DFT results

D022 TaAl3 by DFT (PBEsol) → resistivity times mean free path, ρλ (in the basal plane) 56.79 10⁻¹⁶ Ω m², resistivity times mean free path, ρλ (along c) 40.62 10⁻¹⁶ Ω m²
CsCl-type CoAl, +0.75% biaxial strain parallel to (111) by DFT (PBEsol) → resistivity times mean free path, ρλ (in the basal plane) 16.84 10⁻¹⁶ Ω m², resistivity times mean free path, ρλ (along c) 16.80 10⁻¹⁶ Ω m², energy relative to the unstrained cell 1.755 meV/atom, mean in-plane stress, positive in tension 3.264 GPa
epsilon-HfH2 in I4/mmm, +1.6% biaxial strain in the (001) plane, other dimensions held by DFT-LDA → resistivity times mean free path, ρλ (in the basal plane) 19.55 10⁻¹⁶ Ω m², resistivity times mean free path, ρλ (along c) 18.13 10⁻¹⁶ Ω m², energy relative to the unstrained cell 4.843 meV/atom, mean in-plane stress, positive in tension 5.864 GPa
TiWPtCu in P4mm, tetragonal by r2SCAN meta-GGA → resistivity times mean free path, ρλ (in the basal plane) 8.921 10⁻¹⁶ Ω m², resistivity times mean free path, ρλ (along c) 18.22 10⁻¹⁶ Ω m²
YSi2 in P6/mmm, hexagonal by r²SCAN+SOC → resistivity times mean free path, ρλ (in the basal plane) 6.634 10⁻¹⁶ Ω m², resistivity times mean free path, ρλ (along c) 11.74 10⁻¹⁶ Ω m²
B1 HfN, (001) plane strained biaxially by +3%, remaining dimensions unchanged by DFT (PBEsol) → resistivity times mean free path, ρλ (in the basal plane) 6.962 10⁻¹⁶ Ω m², resistivity times mean free path, ρλ (along c) 6.595 10⁻¹⁶ Ω m², energy relative to the unstrained cell 42.05 meV/atom, mean in-plane stress, positive in tension 18.22 GPa
Mo in Im-3m, cubic, uniaxial strain ε = +2% along [111] by DFT (PBE) → resistivity times mean free path, ρλ (in the basal plane) 5.945 10⁻¹⁶ Ω m², resistivity times mean free path, ρλ (along c) 5.879 10⁻¹⁶ Ω m²
Ta in Im-3m, +1% biaxial strain in the (001) plane, other dimensions held by DFT (PBEsol) → resistivity times mean free path, ρλ (in the basal plane) 4.261 10⁻¹⁶ Ω m², resistivity times mean free path, ρλ (along c) 4.167 10⁻¹⁶ Ω m², energy relative to the unstrained cell 5.074 meV/atom, mean in-plane stress, positive in tension 4.354 GPa